DFT-r2SCAN gives NdNi4In (space group No. 216) (element: Ni) an average screening contribution to the Ni 2p3/2 shift of -0.27 eV.

DFT-r2SCAN predicts that ScNi4In (space group F-43m) (element: Ni) has an average screening contribution to the Ni 2p3/2 shift of -0.26 eV.